Simulation summary

Within r2SCAN, Ir₂MnSi (space group I4/mmm, #139) is found to have a net magnetic moment of 0.00 μB/formula unit.